Simulation summary

Crystal & Symmetry & Theory & Isochoric heat capacity (50 K) [J/(mol K)] & Isochoric heat capacity (100 K) [J/(mol K)] & Isochoric heat capacity (200 K) [J/(mol K)] & Isochoric heat capacity (298 K) [J/(mol K)] & Isochoric heat capacity (600 K) [J/(mol K)] & Isochoric heat capacity (1000 K) [J/(mol K)] \\
\hline
Mn$_3$AlB$_4$ & Pmmm, No. 47 & r2SCAN & 8.0 & 44.0 & 104.0 & 139.2 & 179.2 & 192.0 \\